Calculated properties

zinc-blende gallium arsenide [F-43m], vacancy–H complex ($\mathrm{V_{As}}$–$\mathrm{H_{i}}$) | HSE06 (remark: v_As–H_i can rearrange into a lower defect) | magnetic moment (q = +2): 0 μ_B | magnetic moment (q = 0): 0 μ_B
monoclinic Li$_{4}$Sr$_{3}$Si$_{2}$N$_{6}$ [C2/m] | HSE06 | calculated E$_{g}$: 3.10 eV